Simulation summary

low-temperature monoclinic barium bismuth oxide (P2$_{1}$/c) / r²SCAN with spin–orbit coupling (remark: The undoped crystal's own electrons and holes change the coefficient by 10 μV/K or more up to 10¹⁸ per cm³ at 300 K, up to 10²⁰ at 600 K and up to 10²⁰ at 900 K, and the second set's often at heavier doping and lower temperature too. Those values, of which some even have their sign reversed, hang on the gap, and on giving electrons and holes the same relaxation time. r2SCAN usually makes a gap too narrow. HSE06 gives these bands a gap of 0.60 eV) / ratio of electrical conductivity to relaxation time along the highest-conductivity axis at 300 K without doping 0.060 ×10¹⁸ per Ω m s / ratio of electrical conductivity to relaxation time along the highest-conductivity axis at 600 K without doping 1.4 ×10¹⁸ per Ω m s / ratio of electrical conductivity to relaxation time along the highest-conductivity axis at 900 K without doping 4.9 ×10¹⁸ per Ω m s / undoped electrical conductivity normalised by relaxation time τ (second principal axis, 300 K) 0.042 ×10¹⁸ per Ω m s / undoped electrical conductivity normalised by relaxation time τ (second principal axis, 600 K) 1.0 ×10¹⁸ per Ω m s / undoped electrical conductivity normalised by relaxation time τ (second principal axis, 900 K) 3.8 ×10¹⁸ per Ω m s
Rb4KI5 (Immm) / HSE / calculated minimum direct band gap 4.933 eV
CuGaTeSe (Cc) / r²SCAN+rVV10 / root mean square displacement (RMSD) of Te along the crystallographic a axis at 298 K 0.096 Å / rms displacement of Te along the b axis at 298 K 0.098 Å / u$_{rms}$ of Te along c at 298 K 0.100 Å / root mean square displacement (RMSD) of Se along the crystallographic a axis at 298 K 0.097 Å / rms displacement of Se along the b axis at 298 K 0.099 Å / u$_{rms}$ of Se along c at 298 K 0.096 Å
InNiF$_{6}$ (R$\bar{3}$), uniaxially strained by +3% along [0001] / r²SCAN / magnetization M 0.38 μB per atom
Mn$_{6}$O$_{11}$F (Cm) / r²SCAN+U / depth of the other spin channel's band edge below the valence band maximum 0.79 eV / fully spin-polarised energy range at the bottom of the conduction band 0.14 eV
LiFeSi$_{2}$O$_{6}$ clinopyroxene (P2$_{1}$/c), at a temperature of 600 K / r²SCAN+U / median heat-carrier speed in the least thermally conductive direction 2.5 km s⁻¹ / median phonon scattering time for heat-carrying modes in the direction of poorest heat conduction 2.4 ps
gallium(III) nitride (GaN), B$_\text{Ga}$–N$_\text{i}$ / r²SCAN / (3+/2+) charge transition level above the VBM -0.21 eV / (2+/+) charge transition level above the VBM 0.22 eV / (+/0) charge transition level above the VBM 0.99 eV / (0/-) charge transition level above the VBM 1.91 eV
Rh(111) in contact with LaAlO$_{3}$(10$\bar{1}$4) / r²SCAN+rVV10 (remark: this method failed a lab check: a work of adhesion's change between two substrates) / separation work 1.44 J m⁻² / effective work of adhesion min(W$_{sep}$, 2γ_metal) 1.44 J m⁻² / angle of contact 117 °
trirubidium arsenide (Rb$_{3}$As) (Fm$\bar{3}$m) / PBEsol0 / calculated minimum direct band gap 1.931 eV
Ba$_{2}$Au$_{6}$AlSi (Immm) / r²SCAN / ρλ figure of merit along the worst transport axis 21.8 ×10⁻¹⁶ Ω m²
BaZnSi$_{3}$O$_{8}$ (P$\bar{1}$) / r²SCAN / Fröhlich polaron constant α of conduction electrons 2.90 / polaron binding energy for electrons 154 meV / electron effective mass including polaronic renormalisation 0.87 m₀ / mean LO phonon frequency ω$_{LO}$ 51 meV
La$_{12}$Ga$_{6}$C (R$\bar{3}$) / r²SCAN / La 5d partial density of states at the Fermi level per eV per La atom 0.55 / La 4f partial density of states at the Fermi level per eV per La atom 0.078 / Ga 4s partial density of states at the Fermi level per eV per Ga atom 0.020 / Ga 4p partial density of states at the Fermi level per eV per Ga atom 0.44 / C 2p partial density of states at the Fermi level per eV per C atom 0.067
Sc$_{2}$HfCuAu$_{2}$Zn$_{3}$ (Amm2) / r²SCAN / stiffness coefficient c$_{44}$ 37.8 GPa / stiffness coefficient c$_{55}$ 69.9 GPa / stiffness coefficient c$_{66}$ 76.8 GPa
Ca2Ge3O8 (C2/m), (100) surface, ending in Ca over 4 O / r²SCAN / out-of-plane displacement of outer calcium atoms (positive away from the slab centre) -0.33 Å
ZnMnFe4O8 (F-43m) / r²SCAN+U / root-mean-square displacement of Zn along one axis at 0 K 0.041 Å / root-mean-square displacement of Mn along one axis at 0 K 0.041 Å / root-mean-square displacement of Fe along one axis at 0 K 0.039 Å / root-mean-square displacement of O along one axis at 0 K 0.053 Å
film of ScAl$_{3}$(100) on HgCdTe$_{2}$(001) [zincblende (100)] / r²SCAN+rVV10 (remark: this method failed a lab check: work of separation) / ideal work of separation (W$_{sep}$) 1.08 J m⁻²
MnFe$_{3}$PtNi (Pmm2), at 2.5 GPa / SOGGA (remark: doubtful) / mean density of states in a window of roughly ±0.2 eV centred on E$_{F}$ 0.929 states/eV per atom / electron spin polarization in an energy window around E$_{F}$ -14.34 % / largest atomic spin magnetic moment 2.586 μ_B
Rb2MnSe2 (Ibam), K substituting for Rb, 1 in 12 / HSE (remark: not the ground state) / calculated maximum bandgap in the neighbourhood of the Fermi energy 2.507 eV / calculated gap between the highest occupied and lowest unoccupied levels 2.507 eV / net magnetic moment of the simulation cell (spin only) 30 μ_B / largest atomic spin magnetic moment 4.543 μ_B
Rb3Tl3ZnCl8 (R-3m) / r²SCAN+rVV10 / average atomic basin volume of rubidium from Bader analysis 27.7 Å3 / average atomic basin volume of thallium from Bader analysis 32.8 Å3 / average atomic basin volume of zinc from Bader analysis 10.8 Å3 / average atomic basin volume of chlorine from Bader analysis 32.7 Å3
Sr2MnScSe5 (Cmc21) / r²SCAN+rVV10 / mean net atomic charge of Sr from Bader analysis 1.52 e / mean net atomic charge of Mn from Bader analysis 1.08 e / mean net atomic charge of Sc from Bader analysis 1.80 e / mean net atomic charge of Se from Bader analysis -1.18 e
LaZn4Ge3 (P4/mmm) / r²SCAN / occupation n_4s per Ge atom 1.6 / centre of gravity of the occupied Ge 4s states with respect to the Fermi energy -9.45 eV / occupation n_4p per Ge atom 3.6 / centre of gravity of the occupied Ge 4p states with respect to the Fermi energy -3.78 eV
GaAlS3 (R32) / PET-OMAD-S (machine-learned potential) / second-order elastic constant C$_{44}$ 33.22 GPa / Poisson's ratio ν$_{H}$ in the Hill approximation 0.310 / longitudinal acoustic velocity (polycrystalline average) 6.419 km s⁻¹ / v$_{t}$ (polycrystal) 3.366 km s⁻¹ / Debye temperature from elastic constants 431.4 K
La$_{6}$Bi$_{3}$SbSe$_{2}$ (C2/m) / r²SCAN+rVV10 / Drude plasma energy ħΩ_p 3.15 eV / rms Fermi velocity ⟨v_F²⟩^(1/2) 5.86 ×10⁵ m/s / ρ$_{0}$ × λ 29.3 ×10⁻¹⁶ Ω m² / minimum unscreened plasma frequency 3.04 eV / maximum Drude plasma frequency 3.21 eV / ρλ along the most favorable axis 28.3 ×10⁻¹⁶ Ω m²
Zn$_{2}$Sn$_{2}$As$_{3}$N (C2), O$_\text{N}$ / r²SCAN with HSE06 band edges / (+/0) charge transition level above the VBM 0.28 eV / (+/0) charge transition level below the CBM 0.00 eV
Ca2CuAl2 (Immm) / r²SCAN / stiffness coefficient c$_{44}$ 24.8 GPa / stiffness coefficient c$_{55}$ 19.0 GPa / stiffness coefficient c$_{66}$ 58.8 GPa
Ca$_{2}$OsBiO$_{6}$ (R$\bar{3}$), -1% (0001) biaxial strain / LMBJ / magnetization M 0.30 μB per atom
barium monoxide (BaO) (P$\bar{6}$m2) / r²SCAN / formation energy -2.64 eV/atom; vs lab value: BaO (Fm-3m): formation enthalpy = -556.7 kJ/mol
In$_{3}$AlS$_{6}$ (Cm), under +2.4% shear between [100] and [010] / CHGNet 0.3.0+D3(BJ) (machine-learned potential) (remark: doubtful: the cells may differ in a second way, such as a distortion that only some of them made, so their differences needn't come from the stated change) / frequency of the lowest Γ-point optical mode (negative values denote imaginary frequencies) 18.09 cm⁻¹
SrCuGe (P6$_{3}$/mmc) / r²SCAN+D3(BJ)-ATM / mean density of states in a window of roughly ±0.2 eV centred on E$_{F}$ 0.733 states/eV per atom
Sr$_{2}$Ga$_{2}$Si$_{2}$PN$_{5}$ (P1), keeping the Sr$_{2}$Al$_{2}$Si$_{2}$PN$_{5}$ lattice / r²SCAN+SOC / calculated minimum direct band gap 2.992 eV
La$_{2}$AgBiS$_{5}$ (Pnma) / r²SCAN / occupation n_4d per Ag atom 9.8 / Ag 4d-band center vs. VBM (occupied states) -3.51 eV / occupation n_5d per La atom 1.7 / occupation n_4f per La atom 0.2 / La 4f-band center vs. VBM (occupied states) -1.81 eV / occupation n_6s per Bi atom 2.0
Sr$_{4}$RhPd (C2/c) / r²SCAN (remark: metallic, and in good metals electrons carry most of the heat) / bulk-to-shear modulus ratio 2.43 / longitudinal elastic wave velocity (v$_{l}$) 3.03 km s⁻¹ / transverse sound velocity 1.56 km s⁻¹ / mean sound velocity v$_{m}$ 1.75 km s⁻¹ / θ$_{D}$ 162 K / lower limit of lattice thermal conductivity 0.33 W/m·K